DFT-PBEsol predicts that a hafnium substitutional on bismuth in BiSb2ScTe6 [R3m, no. 160] (1 in every 4 substituted) (remark: doubtful: the moment doesn't fit the electron count, so bands are partly filled on this k-mesh) has a cell spin magnetic moment of 0.771 Bohr magnetons and a largest local magnetic moment (spin contribution) of 0.368 Bohr magnetons.
N12 predicts that Nb substituting for Lu in M'-LuTaO4 [P2/c] (1 in 4) has a cell spin magnetic moment of 2 Bohr magnetons and a largest local magnetic moment (spin contribution) of 1.188 Bohr magnetons.
OFR2 predicts that a neutral Si vacancy (8-fold site) in NbNiSi2 [P4/nmm] (32-atom cell) (remark: doubtful) has a cell spin magnetic moment of 3.362 Bohr magnetons.
MS-B86bl gives a neutral francium vacancy in FrRb3Se2 [P-4m2, no. 115] (cell size N_atoms = 24) a cell spin magnetic moment of 1 Bohr magnetons and a largest local magnetic moment (spin contribution) of 0.077 Bohr magnetons.
r2SCAN+D3(BJ) gives an aluminum substitutional on tin in CdMg3O8Sn2 [C2/m, no. 12] (1 in every 4 substituted) a cell spin magnetic moment of 1 Bohr magnetons and a largest local magnetic moment (spin contribution) of 0.201 Bohr magnetons.
WC predicts that a neutral strontium vacancy in Pb3SrTe4 [Cmmm, no. 65] (cell size N_atoms = 32) has a cell spin magnetic moment of 0.002 Bohr magnetons and a largest local magnetic moment (spin contribution) of 0.001 Bohr magnetons.
DFT-PBEsol gives Ni substituting for Cr (site 2 of 2) in MnCr2SnO6 [R3] (1 in 8) a cell spin magnetic moment of 4 Bohr magnetons and a largest local magnetic moment (spin contribution) of 4.027 Bohr magnetons.
DFT-r2SCAN predicts that an arsenic substitutional on oxygen (site 2 of 2) in HgNaO4P [Cmcm, no. 63] (1 in every 16 substituted) has a cell spin magnetic moment of 1 Bohr magnetons and a largest local magnetic moment (spin contribution) of 0.401 Bohr magnetons.
r2SCAN+D3(BJ) predicts that a neutral tantalum vacancy (6-fold site) in MgO8Ta2Ti [C2, no. 5] (cell size N_atoms = 24) has a cell spin magnetic moment of 5 Bohr magnetons and a largest local magnetic moment (spin contribution) of 1.087 Bohr magnetons.
vdW-DF-cx gives a neutral hydrogen vacancy (6-fold site) in H5PtRb3 [P4/mbm, no. 127] (cell size N_atoms = 36) a cell spin magnetic moment of 1 Bohr magnetons and a largest local magnetic moment (spin contribution) of 0.132 Bohr magnetons.
DFT-r2SCAN predicts that a nitrogen substitutional on oxygen (site 2 of 2) in Cu2LaO4Y [P-3m1, no. 164] (1 in every 16 substituted) has a cell spin magnetic moment of 1 Bohr magnetons and a largest local magnetic moment (spin contribution) of 0.343 Bohr magnetons.
DFT-HSE06 predicts that Br substituting for Te in USbTe [P4/nmm] (1 in 8) has a cell spin magnetic moment of 23.64 Bohr magnetons and a largest local magnetic moment (spin contribution) of 2.701 Bohr magnetons.